Calculated properties

Within r2SCAN, neutral O at an interstitial site (Oᵢ) in ZrRh₃Ge₂ (space group P6₃/mmc, #194) (supercell of 36 atoms) is found to have a DOS near E_F (about ±0.4 eV) of 0.329 states/eV per atom.

Within r2SCAN+rVV10, Ge₅Pb₃C₆ (space group Cm, #8) is found to have a DOS near E_F (about ±0.4 eV) of 0.230 states/eV per atom.

Within HSE06, Cu substituting for Ir (site 5 of 5) in Nb5Ir7 (space group Pmm2) (1 in 14) is found to have a DOS near E_F (about ±0.4 eV) of 0.628 states/eV per atom.

CaPb3 (space group Pm-3m) was studied in r2SCAN, where its DOS near E_F (about ±0.4 eV) equals 0.423 states/eV per atom and its maximum phonon frequency at Γ (simulation cell) equals 151.9 cm-1.

Nb incorporated on the Ti sublattice (NbTi) in Ti₄O₅ (space group I4/m, #87) (sublattice concentration 1/16) was studied in r2SCAN, where its DOS near E_F (about ±0.4 eV) equals 0.435 states/eV per atom.

VMn₂As (space group Fm3̄m, #225) was studied in PBEsol, where its DOS near E_F (about ±0.4 eV) equals 0.537 states/eV per atom.

Within optB88-vdW, CaTiIrAl (space group P4222) (remark: doubtful) is found to have a DOS near E_F (about ±0.4 eV) of 0.485 states/eV per atom.

Within HSE12s, Ta₄MoCr (space group P4/mmm, #123) is found to have a DOS near E_F (about ±0.4 eV) of 0.853 states/eV per atom.

Within BEEF-vdW, In substituting for Ga in Mg3Ru3Ga2B (space group P31m) (1 in 6) is found to have a DOS near E_F (about ±0.4 eV) of 0.567 states/eV per atom.

Within optPBE-vdW, La₃Pt₄Ge₄ (space group Immm, #71) is found to have a DOS near E_F (about ±0.4 eV) of 0.660 states/eV per atom.

Within PBEsol, Ru incorporated on the Fe sublattice (Ru_Fe) (next to 4 Cr and 4 Fe) in VCrFe₂ (space group F4̄3m, #216) (12.5% Ru doping) is found to have a DOS near E_F (about ±0.4 eV) of 1.035 states/eV per atom, a spin polarization near the Fermi level of 18.31 %, a total magnetic moment per cell of 11.49 μB and a maximum local spin moment of 1.992 μB.

In incorporated on the Sc sublattice (InSc) in LaSc₂O₄ (space group I4₁/amd, #141) (sublattice concentration 1/8) was studied in HSE06, where its DOS near E_F (about ±0.4 eV) equals 0.025 states/eV per atom.